Computed values

| formula | symmetry | functional | unit cell volume (hexagonal axes, Z = 3) [Å³] | volume per atom [Å³] |
|---|---|---|---|---|
| rhombohedral TlBi | R-3m | PBEsol | 178.9 | 29.82 |